Calculated properties

SrFI on GaS by HSE06 with r2SCAN's spin-orbit shift -> computed energy gap of GaS 3.30 eV, computed energy gap of SrFI 5.42 eV
GaS on WSi2N4 by HSE06 with r2SCAN's spin-orbit shift -> computed energy gap of WSi2N4 2.730 eV, computed energy gap of GaS 3.297 eV
YOBr/BiTeI heterobilayer by HSE06 with r2SCAN's spin-orbit shift -> computed energy gap of BiTeI 1.17 eV, computed energy gap of YOBr 5.89 eV
PdSe2/HfNBr heterobilayer by HSE06 with r2SCAN's spin-orbit shift -> computed energy gap of HfNBr 2.97 eV, computed energy gap of PdSe2 2.25 eV